First-principles data

Task: estimate the PBE+D3(BJ) result for infinite-layer CaCuO2 ((100)-plane biaxial strain: -1%) (remark: doubtful).
Answer: average in-plane stress (tensile positive) -2.269 GPa

Q: What does PBEsol give for delafossite CuAlO2 (space group R-3m) (+1% biaxial strain in the (0001) plane, other dimensions held) (remark: doubtful)?
A: The average in-plane stress (tensile positive) is 3.892 GPa.

Q: What does PBE give for rhombohedral LaFeO3 (space group R-3c) (-4.5% biaxial strain in the (0001) plane, other dimensions held)?
A: The average in-plane stress (tensile positive) is -13.01 GPa.

Q: What does PBEsol give for CaGaSiH (space group P3m1) ((0001)-plane biaxial strain: -3%) (remark: doubtful)?
A: The average in-plane stress (tensile positive) is -6.671 GPa.

Q: What does PBE give for TaNbRu2 (space group P4/mmm) (-3.6% biaxial strain in the (001) plane)?
A: The average in-plane stress (tensile positive) is -12.37 GPa.

Task: estimate the PBEsol result for sphalerite (zinc sulfide) ((001)-plane biaxial strain: +2.4%) (remark: doubtful).
Answer: average in-plane stress (tensile positive) 1.851 GPa